Simulation summary

- hexagonal RbAuC₄ (P6/mmm): r2SCAN+rVV10 cell volume V (Z = 2) 210.8 Å³
- WSn2 (Fddd): DFT-PBEsol cell volume V 983.8 Å³, number of formula units Z 16